Task: estimate the r²SCAN result for RhCuBi2O6 (space group P21/c).
Answer: mean atomic volume 12 A^3/atom